Calculations on PbCd4Se5 in No. 160 with PET-OMat-S (machine-learned potential) yield a formation enthalpy of -0.57 eV per atom.